Calculated properties

* monoclinic AlGa₂InP₄ (space group C2, no. 5): PET-OMAD-S (machine-learned potential) unit cell volume (16 atoms) 343.5 Å³, volume per atom 21.47 Å³
* monoclinic ZnCd₄MgSe₅S (space group Pm, no. 6): LDA unit cell volume 305.1 Å³, number of formula units Z 1
* monoclinic RuFe (space group C2/m, no. 12): SevenNet-l3i5 (machine-learned potential) cell volume V 98.04 Å³, number of atoms in the cell 8, volume per atom 12.26 Å³
* c-boron nitride: HSE06 cell volume 46.48 Å³, number of atoms in the cell 8
* orthorhombic ZnCd₃Se₂Te₂ (space group Cmm2, no. 35): Stillinger-Weber (force field) volume of the unit cell (16 atoms) 469.3 Å³
* tetragonal SiZrN₂ (space group P4/mmm, no. 123): PBEsol unit cell volume (4 atoms) 44.49 Å³, volume per atom 11.12 Å³
* hexagonal AlPtZr (space group P6̄2m, no. 189): r2SCAN unit-cell volume (9 atoms) 159.6 Å³, volume per atom 17.73 Å³
* hexagonal TaVC₂ (space group P6̄m2, no. 187): r2SCAN cell volume (4 atoms) 47.62 Å³
* orthorhombic CoFeB₂ (space group Amm2, no. 38): PET-OMat-S (machine-learned potential) unit cell volume (Z = 2) 62.85 Å³, volume per atom 7.857 Å³
* beta1-AlCu₃: r2SCAN unit cell volume 193.4 Å³, number of atoms in the cell 16
* tetragonal GeSi₄C₄Sn (space group I4̄, no. 82): PBEsol volume of the conventional unit cell 261.5 Å³, number of formula units Z 2
* RuNi2Cu (space group P-6m2): SevenNet-l3i5 (machine-learned potential) cell volume 47.87 Å³, number of atoms in the cell 4